Simulation summary

Within rSCAN, TlAu₂BiCl₆ (R3̄, no. 148) (remark: doubtful: it includes the strain energy of another functional's geometry) is found to have a heat of formation of -0.70 eV per atom. Within BEEF-vdW, the (101̄0) surface of PtAg₅ (P6̄2m, no. 189) (4.3 Å thick) is found to have a work function of 4.59 eV. CaTaNbO6 (P-31c) was studied in r2SCAN meta-GGA, where its Ta quadrupolar coupling constant CQ (absolute value) equals 615 MHz, its highest ν_NQR(Ta) equals 132 MHz, its main component Vzz of the EFG tensor at Nb equals 2.87 ×10²¹ V/m², its niobium electric field gradient (EFG) asymmetry parameter equals 0.00, its Nb quadrupolar coupling constant CQ (absolute value) equals 22.2 MHz and its highest ν_NQR(Nb) equals 3.70 MHz. β-V2O5 (P21/m) was studied in r2SCAN+U+rVV10, where its E_exf equals 24.4 meV/Å^2. Cs₂AgCaBr₆ (P4/mmm, no. 123) was studied in r2SCAN+rVV10, where its Ag–Br nearest-neighbor distance equals 2.65 angstrom, its Ca–Br nearest-neighbor distance equals 2.76 angstrom and its Cs–Br nearest-neighbor distance equals 3.84 angstrom. A Ga_Sb× center (next to 4 Ga) in InGa₃Sb₄ (Pmm2, no. 25) (relative to the pure elements, supercell of 32 atoms) was studied in PBEsol+D3 (remark: doubtful: it includes the strain energy of another functional's geometry), where its E_f equals 1.24 eV. Within DFT (PBEsol), AlSbAs₂ (Cm, no. 8) is found to have a lowest zone-centre optic mode frequency (negative when imaginary) of 74.04 cm^-1. Within r2SCAN meta-GGA, Sc₆Sn₂C (Fm3̄m, no. 225) is found to have a heat of formation of -0.72 eV per atom.